Task: estimate the r2SCAN result for BaTiNb2O8 [No. 12].
Answer: mean electron effective mass 1.60 electron masses

Task: estimate the r²SCAN+rVV10 result for CsRb4CuO2Se [No. 123].
Answer: mean electron effective mass 0.90 electron masses

Q: What does r2SCAN give for Na2AgCoCl6 [No. 164]?
A: The mean electron effective mass is 1.71 electron masses.

Q: What does r2SCAN give for Tl2SnCl6 [No. 225]?
A: The mean electron effective mass is 0.48 electron masses.

Q: What does r²SCAN+U give for TlU3O9 [No. 65]?
A: The mean electron effective mass is 24.00 electron masses.

Q: What does r2SCAN give for NaBi(SO4)2 [No. 11]?
A: The mean electron effective mass is 1.40 electron masses.

Task: estimate the r2SCAN result for SrCu2Se2 [Pnma].
Answer: mean electron effective mass 0.20 electron masses

In experiments on SiO2 (amorphous), the electron mass is 0.5 m_e (film, tunnelling effective mass, thermally grown thin oxide, Fowler-Nordheim tunnelling).
Q: What does LDA give for β-cristobalite SiO2 [No. 122] ((100)-plane biaxial strain: +2.4%)?
A: The mean electron effective mass is 0.70 electron masses.

Q: What does PBEsol give for Ca2PtO4 [No. 65] (pressurized to 12 GPa)?
A: The mean electron effective mass is 1.04 electron masses.

Q: What does r²SCAN+U give for MgMnV(PO4)2F2 [No. 1]?
A: The mean electron effective mass is 47.00 electron masses.

Q: What does r2SCAN give for SrMnOS [No. 62]?
A: The mean electron effective mass is 0.51 electron masses.

Task: estimate the r2SCAN result for Li3Nd2HoS6 [No. 12].
Answer: mean electron effective mass 0.49 electron masses

Task: estimate the vdW-DF-cx result for C3H3IO2 [No. 64] (pressurized to 2 GPa).
Answer: mean electron effective mass 1.90 electron masses

Task: estimate the HISS result for AlN.
Answer: mean electron effective mass 0.33 electron masses

Task: estimate the PBEsol result for MgMnSe2 [No. 115] (+2% (001) biaxial strain, out-of-plane dimension fixed) (remark: doubtful).
Answer: mean electron effective mass 2.25 electron masses

Q: What does r²SCAN+rVV10 give for Cs2AgInCl6 double perovskite?
A: The mean electron effective mass is 0.30 electron masses.

Q: What does r2SCAN give for NaCeON [No. 166]?
A: The mean electron effective mass is 30.00 electron masses.

Task: estimate the r2SCAN result for Rb2Np3HfO12 [R-3m].
Answer: mean electron effective mass 3.20 electron masses

Task: estimate the r²SCAN+rVV10 result for AcPSe [No. 107].
Answer: mean electron effective mass 0.62 electron masses

Task: estimate the r²SCAN+rVV10 result for SiC2N6H12F6 [No. 12].
Answer: mean electron effective mass 1.00 electron masses

Q: What does WC give for NiNb2O6 [No. 12] (remark: doubtful)?
A: The mean electron effective mass is 5.46 electron masses.

Task: estimate the r²SCAN+D3(BJ) result for C14H14Cl2N2OZn [No. 2] (pressurized to 3 GPa) (remark: doubtful).
Answer: mean electron effective mass 5.77 electron masses

Task: estimate the r²SCAN+rVV10 result for Y2In3UTe6 [No. 12].
Answer: mean electron effective mass 0.55 electron masses

Task: estimate the r²SCAN+rVV10 result for GaS [No. 187].
Answer: mean electron effective mass 0.59 electron masses